At the DFT-r2SCAN level, PaCo2Si2 (I4/mmm, #139) shows a net moment per formula unit of 1.17 μB.
According to DFT-r2SCAN, LuInO3 (R-3) has a magnetic moment of 0.00 μB per formula unit.
At the GAM level, Mo6CoIr (Pm-3, #200) (remark: another spin order may be lower) shows a magnetic moment per formula unit of 2.76 μB.
At the PBE+U level, NaAgNi2O3 (P212121) shows a magnetic moment of 0.00 μB/formula unit.
According to DFT-r2SCAN, Ba7V4O17 (R-3m, #166) has a magnetic moment per formula unit of 0.00 μB.
At the SOGGA11 level, FePt5 (Cmmm) shows a total spin moment of 4.50 μB/formula unit.
According to DFT-r2SCAN, TlHClF (Ima2, #46) has a magnetic moment per formula unit of 0.00 μB.
According to DFT-r2SCAN, Be7Nb2MoN10 (Cm, #8) has a total magnetization per formula unit of 0.00 μB.